{"formula": "lanthanum zinc titanate (La₂ZnTiO₆)", "sg": "P2₁/c", "case": "(11-3) face", "xc": "r2SCAN+rVV10", "remark": "perhaps lowered by a distortion", "surface energy [J/m2]": 1.34}
{"formula": "Hf₂GaSb₃", "sg": "P-4m2", "case": "(001) face", "xc": "r²SCAN", "surface energy [J/m2]": 0.83}
{"formula": "Cu₇Sb", "sg": "P2₁/m", "case": "(110) face", "xc": "r²SCAN", "surface energy [J/m2]": 0.79}
{"formula": "VCo₄", "sg": "I4/m", "case": "(121) face", "xc": "r²SCAN", "surface energy [J/m2]": 2.43}
{"formula": "Ge4Se3S", "sg": "P-1", "case": "(1-12) surface", "xc": "r2SCAN+D4", "surface energy [J/m2]": 0.30}
{"formula": "Hf₅CN₄", "sg": "C2/m", "case": "(110) face, 12.1 Å thin film", "xc": "SevenNet-l3i5 (machine-learned potential)", "surface energy [J/m2]": 2.28}
{"formula": "ZrMoMn", "sg": "Imma", "case": "(001) face", "xc": "r²SCAN", "surface energy [J/m2]": 2.36}
{"formula": "BaCa2Mg2Sn2", "sg": "R-3m", "case": "(10-11) surface, 13.0 Å film", "xc": "mBEEF", "remark": "doubtful: it includes the strain energy of another functional's geometry", "surface energy [J/m2]": 0.73}
{"formula": "B2 ScAl", "sg": "Pm-3m", "case": "(210) face", "xc": "GGA-PBEsol", "surface energy [J/m2]": 1.64}
{"formula": "Ca3PtZn2", "sg": "Pnma", "case": "(102) surface", "xc": "r²SCAN", "surface energy [J/m2]": 0.66}
{"formula": "calcio-olivine (dicalcium silicate)", "case": "(121) face", "xc": "r2SCAN+rVV10", "surface energy [J/m2]": 1.33}
{"formula": "BiRh₂AsTe₂", "sg": "P2₁", "case": "(001) face", "xc": "r2SCAN+rVV10", "surface energy [J/m2]": 0.97}